Simulation summary

compound, symmetry, theory, result
HfZr5Rh6, C2/m, r²SCAN, energy above the convex hull 0.0 meV/atom; cohesive energy 6.52 eV atom⁻¹; density of states at the Fermi energy 0.42 per eV per atom; γ_band 12.0 mJ/(mol K²); D_calc 9.65 g/cc; formation energy with SOC -0.898 eV atom⁻¹
monoclinic La2Y3Pt4, "P2_1/c, monoclinic", r²SCAN, energy above the convex hull 0.0 meV/atom; cohesive energy 5.99 eV atom⁻¹; density of states at the Fermi energy 0.77 per eV per atom; γ_band 16.20 mJ/(mol K²); D_calc 9.95 g/cc; formation energy with SOC -1.193 eV atom⁻¹
Gd3In5, Cmcm, r²SCAN, energy above the convex hull 0.0 meV/atom; cohesive energy 3.60 eV atom⁻¹; density of states at the Fermi energy 0.53 per eV per atom; γ_band 10.08 mJ/(mol K²); D_calc 8.24 g/cc
monoclinic Sc2Ni2Al, "C2/c, monoclinic", r²SCAN, energy above the convex hull 9 meV/atom; cohesive energy 4.77 eV atom⁻¹; density of states at the Fermi energy 0.67 per eV per atom; γ_band 7.85 mJ/(mol K²); D_calc 4.85 g/cc